First-principles data

r2SCAN predicts that Y2Ti4Ga3C3 (space group C2/c) has an intraband plasma frequency of 2.58 eV, an rms band velocity at the Fermi level of 3.35 ×10⁵ m/s, a ρ·λ of 25.5 ×10⁻¹⁶ Ω m², a minimum plasma frequency of 1.47 eV, a maximum Drude plasma frequency of 3.05 eV and a resistivity scaling figure of merit ρλ for the best axis of 18.2 ×10⁻¹⁶ Ω m². r2SCAN gives TaRuRhIn (space group F-43m) an intraband plasma frequency of 2.69 eV, an rms band velocity at the Fermi level of 3.03 ×10⁵ m/s, a ρ·λ of 21.4 ×10⁻¹⁶ Ω m² and a transport spin polarization of 68 %. r2SCAN gives Y₅Cu₄Al (space group P4/mmm, No. 123) an intraband plasma frequency of 3.87 eV, an rms band velocity at the Fermi level of 4.32 ×10⁵ m/s, a ρ·λ of 15.7 ×10⁻¹⁶ Ω m², a minimum plasma frequency of 3.12 eV, a maximum Drude plasma frequency of 4.19 eV and a resistivity scaling figure of merit ρλ for the best axis of 13.6 ×10⁻¹⁶ Ω m². r2SCAN predicts that MgVRh₂ (space group Fm-3m, No. 225) has an intraband plasma frequency of 2.39 eV, an rms band velocity at the Fermi level of 2.19 ×10⁵ m/s and a ρ·λ of 22.5 ×10⁻¹⁶ Ω m². r2SCAN gives WMoNiB₂ (space group Imm2, No. 44) an intraband plasma frequency of 3.25 eV, an rms band velocity at the Fermi level of 3.58 ×10⁵ m/s, a ρ·λ of 18.4 ×10⁻¹⁶ Ω m², a minimum plasma frequency of 3.15 eV, a maximum Drude plasma frequency of 3.38 eV and a resistivity scaling figure of merit ρλ for the best axis of 17.4 ×10⁻¹⁶ Ω m². r2SCAN gives La4CoInBi (space group Cmcm) an intraband plasma frequency of 2.42 eV, an rms band velocity at the Fermi level of 3.38 ×10⁵ m/s, a ρ·λ of 30.0 ×10⁻¹⁶ Ω m², a minimum plasma frequency of 1.98 eV, a maximum Drude plasma frequency of 2.75 eV and a resistivity scaling figure of merit ρλ for the best axis of 24.8 ×10⁻¹⁶ Ω m². r2SCAN predicts that Zr₅Sn₃N (space group P6₃/mcm, No. 193) has an intraband plasma frequency of 2.46 eV, an rms band velocity at the Fermi level of 3.03 ×10⁵ m/s, a ρ·λ of 26.6 ×10⁻¹⁶ Ω m², a minimum plasma frequency of 2.11 eV, a maximum Drude plasma frequency of 3.04 eV and a resistivity scaling figure of merit ρλ for the best axis of 18.8 ×10⁻¹⁶ Ω m². r2SCAN predicts that Y4Pt2In5 (space group P2/m) has an intraband plasma frequency of 3.92 eV, an rms band velocity at the Fermi level of 5.16 ×10⁵ m/s, a ρ·λ of 18.0 ×10⁻¹⁶ Ω m², a minimum plasma frequency of 2.87 eV, a maximum Drude plasma frequency of 5.24 eV and a resistivity scaling figure of merit ρλ for the best axis of 10.4 ×10⁻¹⁶ Ω m². r2SCAN predicts that TaRh₆Be₅ (space group Immm, No. 71) has an intraband plasma frequency of 4.34 eV, an rms band velocity at the Fermi level of 6.10 ×10⁵ m/s, a ρ·λ of 16.8 ×10⁻¹⁶ Ω m², a minimum plasma frequency of 3.59 eV, a maximum Drude plasma frequency of 5.21 eV and a resistivity scaling figure of merit ρλ for the best axis of 12.2 ×10⁻¹⁶ Ω m². r2SCAN gives BaSrSnGe (space group Amm2, No. 38) an intraband plasma frequency of 2.27 eV, an rms band velocity at the Fermi level of 4.95 ×10⁵ m/s, a ρ·λ of 49.6 ×10⁻¹⁶ Ω m², a minimum plasma frequency of 1.45 eV, a maximum Drude plasma frequency of 2.87 eV and a resistivity scaling figure of merit ρλ for the best axis of 35.6 ×10⁻¹⁶ Ω m². r2SCAN gives LaPd₃As₂ (space group C2/m, No. 12) an intraband plasma frequency of 2.37 eV, an rms band velocity at the Fermi level of 3.08 ×10⁵ m/s, a ρ·λ of 28.9 ×10⁻¹⁶ Ω m², a minimum plasma frequency of 1.67 eV, a maximum Drude plasma frequency of 2.90 eV and a resistivity scaling figure of merit ρλ for the best axis of 20.7 ×10⁻¹⁶ Ω m². r2SCAN predicts that Sc₅Ir₃ (space group C2/m, No. 12) has an intraband plasma frequency of 1.82 eV, an rms band velocity at the Fermi level of 1.93 ×10⁵ m/s, a ρ·λ of 31.8 ×10⁻¹⁶ Ω m², a minimum plasma frequency of 1.52 eV, a maximum Drude plasma frequency of 2.25 eV and a resistivity scaling figure of merit ρλ for the best axis of 23.1 ×10⁻¹⁶ Ω m². r2SCAN gives Ce₂Ir₇ (space group R-3m, No. 166) an intraband plasma frequency of 2.09 eV, an rms band velocity at the Fermi level of 1.83 ×10⁵ m/s, a ρ·λ of 22.6 ×10⁻¹⁶ Ω m², a minimum plasma frequency of 2.01 eV, a maximum Drude plasma frequency of 2.13 eV and a resistivity scaling figure of merit ρλ for the best axis of 21.8 ×10⁻¹⁶ Ω m². r2SCAN gives SrAu2Al2 (space group I4/mmm) an intraband plasma frequency of 5.76 eV, an rms band velocity at the Fermi level of 7.48 ×10⁵ m/s, a ρ·λ of 12.0 ×10⁻¹⁶ Ω m², a minimum plasma frequency of 4.40 eV, a maximum Drude plasma frequency of 6.33 eV and a resistivity scaling figure of merit ρλ for the best axis of 9.96 ×10⁻¹⁶ Ω m². r2SCAN predicts that Sc₈P₃Te₄Se (space group R-3m, No. 166) has an intraband plasma frequency of 2.93 eV, an rms band velocity at the Fermi level of 4.02 ×10⁵ m/s, a ρ·λ of 24.8 ×10⁻¹⁶ Ω m², a minimum plasma frequency of 1.77 eV, a maximum Drude plasma frequency of 3.37 eV and a resistivity scaling figure of merit ρλ for the best axis of 19.1 ×10⁻¹⁶ Ω m². r2SCAN gives TiAuIn (space group P6₃/mmc, No. 194) an intraband plasma frequency of 3.21 eV, an rms band velocity at the Fermi level of 4.17 ×10⁵ m/s, a ρ·λ of 21.0 ×10⁻¹⁶ Ω m², a minimum plasma frequency of 3.18 eV, a maximum Drude plasma frequency of 3.26 eV and a resistivity scaling figure of merit ρλ for the best axis of 20.3 ×10⁻¹⁶ Ω m². r2SCAN predicts that CaCu₂In (space group Pnma, No. 62) has an intraband plasma frequency of 3.56 eV, an rms band velocity at the Fermi level of 5.84 ×10⁵ m/s, a ρ·λ of 24.3 ×10⁻¹⁶ Ω m², a minimum plasma frequency of 3.24 eV, a maximum Drude plasma frequency of 4.06 eV and a resistivity scaling figure of merit ρλ for the best axis of 20.0 ×10⁻¹⁶ Ω m². r2SCAN predicts that Y7Ni5In6Ge3 (space group P-6) has an intraband plasma frequency of 2.39 eV, an rms band velocity at the Fermi level of 3.62 ×10⁵ m/s, a ρ·λ of 33.3 ×10⁻¹⁶ Ω m², a minimum plasma frequency of 1.18 eV, a maximum Drude plasma frequency of 3.79 eV and a resistivity scaling figure of merit ρλ for the best axis of 13.7 ×10⁻¹⁶ Ω m². r2SCAN gives Eu₂Tc₂O₇ pyrochlore an intraband plasma frequency of 0.60 eV, an rms band velocity at the Fermi level of 0.43 ×10⁵ m/s, a ρ·λ of 77.5 ×10⁻¹⁶ Ω m² and a transport spin polarization of 100 %. r2SCAN predicts that TaFe₄Cu (space group F-43m, No. 216) has an intraband plasma frequency of 3.55 eV, an rms band velocity at the Fermi level of 2.24 ×10⁵ m/s, a ρ·λ of 10.9 ×10⁻¹⁶ Ω m² and a transport spin polarization of 34 %. r2SCAN gives Ta3Mn (space group Immm) an intraband plasma frequency of 5.51 eV, an rms band velocity at the Fermi level of 5.51 ×10⁵ m/s, a ρ·λ of 9.64 ×10⁻¹⁶ Ω m², a minimum plasma frequency of 4.27 eV, a maximum Drude plasma frequency of 6.23 eV and a resistivity scaling figure of merit ρλ for the best axis of 7.44 ×10⁻¹⁶ Ω m². r2SCAN predicts that Au3GeBi2 (space group Imm2) has an intraband plasma frequency of 6.01 eV, an rms band velocity at the Fermi level of 9.00 ×10⁵ m/s, a ρ·λ of 12.9 ×10⁻¹⁶ Ω m², a minimum plasma frequency of 4.96 eV, a maximum Drude plasma frequency of 6.51 eV and a resistivity scaling figure of merit ρλ for the best axis of 11.0 ×10⁻¹⁶ Ω m². r2SCAN gives CaTiNi2 (space group P4/mmm) an intraband plasma frequency of 4.20 eV, an rms band velocity at the Fermi level of 4.01 ×10⁵ m/s, a ρ·λ of 12.0 ×10⁻¹⁶ Ω m², a minimum plasma frequency of 3.12 eV, a maximum Drude plasma frequency of 4.64 eV and a resistivity scaling figure of merit ρλ for the best axis of 10.4 ×10⁻¹⁶ Ω m². r2SCAN gives HfTa₄Fe₅ (space group P4/mmm, No. 123) an intraband plasma frequency of 4.50 eV, an rms band velocity at the Fermi level of 4.40 ×10⁵ m/s, a ρ·λ of 11.2 ×10⁻¹⁶ Ω m², a minimum plasma frequency of 4.33 eV, a maximum Drude plasma frequency of 4.58 eV and a resistivity scaling figure of merit ρλ for the best axis of 10.6 ×10⁻¹⁶ Ω m².